We ran PBEsol on As4 Ca2 Si1 Sn1 [No. 82] and found that its computed smallest direct gap is 0.887 eV.

When Cd1 Ge1 Na2 S4 [No. 121] is calculated with RPA@r²SCAN (remark: doubtful: it includes the strain energy of another functional's geometry), the formation energy is -0.99 eV per atom.

When Ca4 Se5 Y1 [No. 87] is calculated with r²SCAN+rVV10, the unscreened plasma energy of free electrons is 2.96 eV, the least unscreened plasma energy over polarisations is 2.82 eV, the lowest plasmon is 1.37 eV, the width of clear window above plasmon is 2.06 eV, the sunlight absorbed by an opaque piece is 73 % and the daylight through a 10 nm film is 94 %.

When holes in MgHg2S3 [Cmc21] is calculated with HSE06 + SOC, the Seebeck coefficient at 300 K (doping 1e+18 per cm³) is 573 μV/K, the Seebeck coefficient at 300 K (doping 1e+19 per cm³) is 376 μV/K, the Seebeck coefficient at 300 K (doping 1e+20 per cm³) is 191 μV/K and the Seebeck coefficient at 300 K (doping 1e+21 per cm³) is 69 μV/K.

When scandium digermanide [No. 141] is calculated with r2SCAN, the reflectance (450 nm) is 53 %, the reflectance (550 nm) is 54 %, the reflectance (633 nm) is 60 % and the reflectance (650 nm) is 61 %.

When Cu5 Pd4 Sb1 [No. 2] is calculated with r2SCAN, the density is 10.37 g/cm³, the energy above competing phases is 44 meV/atom, the cohesive energy is 4.02 eV/atom and the states at Fermi level is 0.28 per eV per atom.

When Au1 Br5 Tl2 [No. 12] is calculated with r²SCAN+rVV10, the electron mass (along b) is 0.18 m_e, the electron mass (along c) is 0.36 m_e and the electron mass (normal to the bc plane) is 10 m_e.

We ran r2SCAN on Li3AgCl4 [Pmn21] and found that its electron mass (along a) is 0.50 m_e, its electron mass (along c) is 0.51 m_e and its electron mass (along b) is 0.56 m_e.